Computed values

## Ti9Hg2C6F4 (P-31m)
PBEsol results
unit cell volume (21 atoms): 296.7 Å³